Co₃MnNi₂ (No. 38); PET-OMat-S (machine-learned potential); bulk modulus 175 GPa
Ni₂OTi₄ (No. 227); DFT-HSE06; bulk modulus 174 GPa
As₂Cs₂Si (No. 72); DFT-r2SCAN; bulk modulus 18 GPa
Ge₃Ti₂ (No. 64); DFT-r2SCAN; bulk modulus 117 GPa
MnSiF₆ (manganese fluorosilicate) (No. 14); r²SCAN+U; bulk modulus 28 GPa
Nb8W2Mo (C2/m); DFT-r2SCAN; bulk modulus 203 GPa
chalcopyrite copper gallium sulfide; rVV10; bulk modulus 74 GPa; vs observed: bulk modulus = 94 GPa (chalcopyrite)
IrRu₂V₃ (No. 12); PET-OMat-S (machine-learned potential); bulk modulus 239 GPa
CoHfInRu (No. 216); DFT-r2SCAN; bulk modulus 161 GPa
C₁₀H₁₈N₂O₇ (No. 7); r²SCAN+rVV10; bulk modulus 23 GPa
S₄SnY₂ (No. 12); r²SCAN+rVV10; bulk modulus 53 GPa
AsPSe₈Y₂ (No. 5); r²SCAN+D3(BJ); bulk modulus 37 GPa
GaPdPtZn (No. 99), using the PtPdAgGa cell parameters; DFT-PBEsol; bulk modulus 132 GPa
CsMgSe₃Y (No. 63); DFT-PBEsol; bulk modulus 24 GPa
Al₄CuRh (No. 166); DFT-PBEsol; bulk modulus 114 GPa
Mg5Fe3H20 (I-4); DFT-r2SCAN; bulk modulus 62 GPa